Calculated properties

According to r2SCAN, CaCuMnSe3 [P21/m] has a ρλ product along the least favorable axis of 77.1 ×10⁻¹⁶ Ω m² and a spin polarization P of the electric current of 74 %.

According to r2SCAN, HfTi3Pd2 [P4mm] has a ρλ product along the least favorable axis of 17.5 ×10⁻¹⁶ Ω m².

At the r2SCAN level, La2IrSi3 [P6/mmm] shows a ρλ product along the least favorable axis of 34.2 ×10⁻¹⁶ Ω m².

At the r2SCAN level, hexagonal YCo3GeB [P6/mmm] shows a ρλ product along the least favorable axis of 42.2 ×10⁻¹⁶ Ω m².

According to r2SCAN, rhombohedral Fe4CoGe2 [R-3m] has a ρλ product along the least favorable axis of 15.1 ×10⁻¹⁶ Ω m² and a spin polarization P of the electric current of 77 %.

According to r2SCAN, ScZnAlSn [Pmmm] has a ρλ product along the least favorable axis of 13.6 ×10⁻¹⁶ Ω m².

At the r2SCAN level, trigonal Ca2PdGa6 [P-3m1] shows a ρλ product along the least favorable axis of 14.0 ×10⁻¹⁶ Ω m².

According to r2SCAN, tetragonal HfZr2Al [P4/mmm] has a ρλ product along the least favorable axis of 16.0 ×10⁻¹⁶ Ω m².

According to r2SCAN, tetragonal Sc2NiAuC [P4/mmm] has a ρλ product along the least favorable axis of 13.4 ×10⁻¹⁶ Ω m².

According to r2SCAN, hexagonal Ac2Zn6Si3 [P-62m] has a ρλ product along the least favorable axis of 139 ×10⁻¹⁶ Ω m².

At the r2SCAN level, BaMg11Au [C2/m] shows a ρλ product along the least favorable axis of 20.7 ×10⁻¹⁶ Ω m².

At the r2SCAN level, orthorhombic BaRh5Si3 [Cmcm] shows a ρλ product along the least favorable axis of 24.5 ×10⁻¹⁶ Ω m².

At the r2SCAN level, Sr2Au2Sn [Immm] shows a ρλ product along the least favorable axis of 73.6 ×10⁻¹⁶ Ω m².

At the r2SCAN level, monoclinic Ag9Ge2O8I [C2/m] shows a ρλ product along the least favorable axis of 641 ×10⁻¹⁶ Ω m².

At the r2SCAN level, orthorhombic NbW5 [Cmmm] shows a ρλ product along the least favorable axis of 11.1 ×10⁻¹⁶ Ω m².

According to r2SCAN, orthorhombic CaAu2In5 [Immm] has a ρλ product along the least favorable axis of 23.9 ×10⁻¹⁶ Ω m².

At the r2SCAN level, tetragonal Rh4AgZnGa2 [P4/mmm] shows a ρλ product along the least favorable axis of 10.4 ×10⁻¹⁶ Ω m².

According to r2SCAN, rhombohedral Sc2AgC [R-3m] has a ρλ product along the least favorable axis of 31.1 ×10⁻¹⁶ Ω m² and a spin polarization P of the electric current of 2 %.

According to r2SCAN+rVV10, monoclinic La6GeAs3Cl2 [C2/m] has a ρλ product along the least favorable axis of 24.6 ×10⁻¹⁶ Ω m².

At the r2SCAN level, ZrCu5Al7 [Imm2] shows a ρλ product along the least favorable axis of 27.0 ×10⁻¹⁶ Ω m².

According to r2SCAN, tetragonal Ba2Cu4SnSb3 [P-4m2] has a ρλ product along the least favorable axis of 54.7 ×10⁻¹⁶ Ω m².

At the r2SCAN+U level, Ni4(PO4)3 [I-42d] shows a ρλ product along the least favorable axis of 110 ×10⁻¹⁶ Ω m² and a spin polarization P of the electric current of 100 %.

According to r2SCAN+rVV10, tetragonal SrSnSb [P4/nmm] has a ρλ product along the least favorable axis of 52.5 ×10⁻¹⁶ Ω m².

At the r2SCAN level, Sc8PtAg2 [C2/m] shows a ρλ product along the least favorable axis of 99.8 ×10⁻¹⁶ Ω m².